Simulation summary

GeSe3S (Pmmn, #59) / r2SCAN+rVV10 / unit-cell volume (10 atoms): 243.9 Å³
Zr2GeSi3 (C2) / PET-OMat-S (machine-learned potential) / cell volume: 205.9 Å³ / number of formula units Z: 2 / volume per atom: 17.16 Å³